First-principles data

1. ditantalum silicide (Ta2Si) (space group P-3m1, #164): r2SCAN cell volume V (3 atoms) 52.54 Å³, volume per atom 17.51 Å³
2. Sr4In2P (space group I41/amd): r2SCAN conventional cell volume 1051 Å³, number of atoms in the cell 28
3. Y4GeSb2Te (space group P2/m, #10): r2SCAN+rVV10 unit cell volume (Z = 1) 227.1 Å³
4. K2Au2SeS5 (space group C2, #5): HSE06 volume of the unit cell 596.1 Å³, number of formula units Z 2, volume per atom 29.81 Å³
5. GaAlP2 (space group P2/m, #10): HSE06 volume of the unit cell 166.8 Å³, number of formula units Z 2
6. sodium disilicate (Na2Si2O5) (space group I4_1/a, #88): MACE-MPA-0 (machine-learned potential) conventional cell volume 1087 Å³, number of atoms in the cell 72
7. calcite-type ferric borate (space group R-3c, #167): HSE06 unit cell volume (hexagonal axes) 268.5 Å³, number of formula units Z 6, volume per atom 8.950 Å³
8. cubic Laves phase ZrZn2: HSE06+D3 unit cell volume 383.0 Å³, number of formula units Z 8
9. In4GaAsSb4 (space group Imm2): r2SCAN unit cell volume (20 atoms) 651.7 Å³, volume per atom 32.58 Å³
10. MgCr2O5 (space group Cmcm, #63): HSE06 unit cell volume 397.6 Å³, number of formula units Z 4
11. Li9Mg6AlO12 (space group P2/m, #10): r2SCAN unit cell volume 235.8 Å³, number of atoms in the cell 28
12. trilithium phosphate (Li3PO4) (space group P-43m, #215): PBEsol volume of the unit cell 123.1 Å³, number of atoms in the cell 8
13. rubidium sesquioxide (Rb2O3) (space group I-43d, #220): PBE volume of the unit cell 827.2 Å³, number of formula units Z 8
14. Cd4Hg6TeS3Se6 (space group Pm, #6): Stillinger-Weber (force field) unit cell volume (20 atoms) 551.3 Å³
15. SiO2 (space group C2221): r2SCAN+D4 unit-cell volume 346.6 Å³, number of atoms in the cell 24
16. Ca12(SO)(O2)5F12 (space group P1, #1): r2SCAN unit cell volume (36 atoms) 487.1 Å³
17. La2Pd2PBiO2 (space group P4mm, #99): optPBE-vdW unit cell volume 161.0 Å³, number of formula units Z 1
18. Cu2SnGeO6 (space group Pmm2): rev-vdW-DF2 volume of the conventional unit cell 122.9 Å³, number of atoms in the cell 10, volume per atom 12.29 Å³
19. KBaP (space group F-43m): PET-MAD-S 1.6 (machine-learned potential) volume of the unit cell 441.5 Å³, number of atoms in the cell 12, volume per atom 36.79 Å³
20. crednerite CuMnO2: r2SCAN unit cell volume 91.68 Å³, number of formula units Z 2
21. TaZn3 (space group P63/mmc): PBEsol unit cell volume 231.3 Å³, number of formula units Z 4
22. CaPtSiO5 (space group Pbam, #55): r2SCAN unit cell volume (32 atoms) 349.1 Å³, volume per atom 10.91 Å³
23. TaPd2Se4 (space group Fd-3m, #227): r2SCAN+rVV10 unit cell volume 1209 Å³, number of formula units Z 8
24. anatase (titania): PET-MAD-S 1.6 (machine-learned potential) unit-cell volume 136.1 Å³, number of formula units Z 4
25. ordered InP0.75Sb0.25 (space group I-42m, #121): PBEsol cell volume 439.1 Å³, number of atoms in the cell 16
26. Ca3TiOS4 (space group P4/mmm): r2SCAN unit-cell volume 171.8 Å³, number of atoms in the cell 9
27. BeCu2GeSeS3 (space group Cm, #8): PBEsol unit cell volume (16 atoms) 280.8 Å³
28. SrBiO3 (space group P21/c): r2SCANh cell volume V (20 atoms) 306.8 Å³
29. MgPb2SeTe2 (space group Immm, #71): r2SCAN unit cell volume 367.0 Å³, number of atoms in the cell 12, volume per atom 30.58 Å³
30. Cd5Hg7S10Se2 (space group Pm): PET-OMAD-S (machine-learned potential) volume of the conventional unit cell (Z = 1) 614.6 Å³
31. NiCoO2 (space group R-3m, #166): rigid-ion Morse (force field) conventional cell volume (hexagonal axes, Z = 3) 158.6 Å³
32. Li2HgI4 (space group P-42m, #111): PBEsol conventional cell volume 246.7 Å³, number of atoms in the cell 7